Calculated properties

* KBr2Cl4 (I-42d): r2SCAN+rVV10 unit-cell volume 842.8 Å³, number of atoms in the cell 28
* SSeTeZn3 (P3m1, #156): DFT-PBEsol volume of the conventional unit cell 138.2 Å³, number of formula units Z 1, volume per atom 23.04 Å³
* Pt2S3 (platinum sesquisulfide) (R-3m, #166): r2SCAN+D4 cell volume (hexagonal axes, Z = 6) 544.8 Å³
* tetragonal zircon BiVO4 (I41/amd): DFT (LDA) volume of the unit cell 337.2 Å³, number of atoms in the cell 24
* In4Ni (Pm-3m, #221): DFT-PBEsol unit-cell volume (Z = 1) 119.2 Å³, volume per atom 23.84 Å³
* Cl2HfO4Y2 (I4/mmm, #139): r2SCAN+D4 unit-cell volume (Z = 2) 274.7 Å³, volume per atom 15.26 Å³
* CNNaO (R3m, #160): PW91 conventional cell volume (hexagonal axes) 178.4 Å³, number of formula units Z 3
* Ba2Na2O2S4U (P-1, #2): DFT-HSE06 volume of the conventional unit cell (Z = 1) 258.2 Å³
* Au3Y4Zn (P4/mmm, #123): DFT-HSE06 unit cell volume 185.3 Å³, number of atoms in the cell 8
* Cl2DyI (Cmcm, #63): r2SCAN+rVV10 volume of the unit cell 441.6 Å³, number of atoms in the cell 16
* CdIn (Pm-3m): PET-OMAD-S (machine-learned potential) conventional cell volume 47.77 Å³, number of atoms in the cell 2
* N4ThY3 (Pm-3m, #221): DFT-r2SCAN conventional cell volume (8 atoms) 123.4 Å³